Task: estimate the HSE06 result for Rb2FeVO5 [P21, #4].
Answer: unit-cell volume (18 atoms) 358.2 Å³

Q: What does optPBE-vdW give for Ta2P3 [P-6m2, #187]?
A: The unit-cell volume is 86.54 Å³ and the number of atoms in the cell is 5.